First-principles data

hexagonal TiNbAl [P6₃/mmc, No. 194], applied [112̄0]–[11̄00] shear of +1.2% by MACE-MPA-0 (machine-learned potential) -> wavenumber of the lowest-lying optical phonon at the Brillouin zone centre (negative if imaginary) 88.74 cm-1
CsLiSe [P4/nmm] by rSCAN -> wavenumber of the lowest-lying optical phonon at the Brillouin zone centre (negative if imaginary) 54.73 cm-1
orthorhombic Ba₂WO₅ [Pnma, No. 62], +1% uniaxial strain parallel to [001] by PBEsol -> wavenumber of the lowest-lying optical phonon at the Brillouin zone centre (negative if imaginary) 43.97 cm-1, average high-frequency dielectric constant 4.639, isotropically averaged refractive index n(λ → ∞) 2.154
tetragonal Al₄AsTe₃ [I4/mmm, No. 139] by LDA -> wavenumber of the lowest-lying optical phonon at the Brillouin zone centre (negative if imaginary) -64.01 cm-1
tetragonal AgCd₂AlTe₄ [I4̄2m, No. 121] by r2SCAN -> wavenumber of the lowest-lying optical phonon at the Brillouin zone centre (negative if imaginary) 33.10 cm-1
tetragonal MgCdGe₂As₄ [I4̄, No. 82], at 2 GPa by r2SCAN -> wavenumber of the lowest-lying optical phonon at the Brillouin zone centre (negative if imaginary) 55.31 cm-1
cubic CdPd₂Cu [Fm3̄m, No. 225] by MACE-MPA-0 (machine-learned potential) -> wavenumber of the lowest-lying optical phonon at the Brillouin zone centre (negative if imaginary) 121.5 cm-1
cubic BaSrFe₂N₆ [Fm3̄m, No. 225] by r2SCAN (remark: doubtful) -> wavenumber of the lowest-lying optical phonon at the Brillouin zone centre (negative if imaginary) 135.4 cm-1